DFT results

Crystal, Theory, Nuclear memories per centre
"VV⁰ in 3C-SiC at (+1.5, +1.5, 0)% strain, 2.7% ¹³C and 0.8% ²⁹Si", r²SCAN hyperfine tensors, 0.530